DFT results

AuLiTe (P63mc, #186) / PET-MAD-S 1.6 (machine-learned potential) / lowest zone-centre optic mode frequency (negative when imaginary): 27.47 cm^-1
GaInBa (P-6m2, #187) / r²SCAN / mean imaginary part of the interband dielectric function from 800 to 2500 nm: 21
Cs2AuBrF8 (Immm) / r²SCAN / E above hull: 0.0 meV per atom / E_coh per atom: 2.96 eV/atom / density ρ: 5.04 g/cm³ / formation energy with SOC: -1.870 eV/atom
FeMnAs (P-62m, #189) / r²SCAN / rms group velocity of electrons at the Fermi energy: 2.58 10⁵ m/s / ħω_p,a: 1.82 eV / unscreened plasma frequency along b: 1.82 eV / plasma energy along the c direction: 2.68 eV